Fr₂Rb₂OBr₂ (P6̄2m)
functional: r2SCAN+rVV10
average volume per atom: 38.2 Å³/atom

GaP, doped with 10^16.9 cm⁻³ Zn, grown at 650 °C with anion share 0.5
functional: VASP (PBEsol with hybrid band edges)
decimal logarithm of the hole number density per cubic centimetre: 16.88
log₁₀ of the concentration of compensating charges in cm⁻³: 12.84
supersaturation (μ − μ_sat): -0.661 eV

BeNF₇ (R3m)
functional: the Bethe-Salpeter equation for an X-ray absorption spectrum (on r2SCAN's bands)
X-ray absorption cross section at the first maximum of the beryllium K edge from the Bethe–Salpeter equation: 6.300 Mb

Li2MnSnO4 (P2/c)
functional: r2SCAN+U
magnetization M: 0.00 Bohr magnetons per atom

Li₂RhIn (F4̄3m), on the lattice of Li2AgIn
functional: DFT-PBEsol
mean nearest-neighbour (NN) spacing: 2.806 angstrom
avg. NN distance at the Rh site (8 neighbors): 2.806 angstrom

Cs₂WCl₆ (I4/mmm)
functional: r2SCAN+rVV10
magnetization M: 0.00 Bohr magnetons per atom

Tl3CuF6 (C2/m)
functional: DFT (r2SCAN)
calculated bandgap energy: 0.75 eV

VFeBi (F4̄3m), on the lattice of VFeSb
functional: DFT-PBEsol
magnetization M: 0.00 Bohr magnetons per atom